Calculated properties

## bixbyite In2O3, Mg_In–Hf_In pair
HSE06 hybrid DFT results
net spin moment (charge +1): 1 μB
net spin moment (charge 0): 0 μB

## α-Al2O3 (R-3c), La on Al's site next to Mg on Al's site
HSE06 hybrid DFT results
remark: another spin is within 0.1 eV
net spin moment (charge +2): 1 μB

## monoclinic HfO2, W_Hf
HSE06 hybrid DFT results
remark: some electrons of W_Hf(-3) may be the host's own
net spin moment (charge -3): 1 μB

## 2H-MoS2, Se_S–Nb_Mo pair
HSE06 hybrid DFT results
net spin moment (charge -1): 0 μB